{"formula": "GeSiTe3", "sg": "P21/c", "case": "elements: metals", "xc": "r²SCAN+rVV10", "energy of the cheapest swap of two unlike atoms [eV]": -0.12}
{"formula": "KGe3As3", "sg": "Pnma, orthorhombic", "xc": "r²SCAN", "energy of the cheapest swap of two unlike atoms [eV]": 0.35}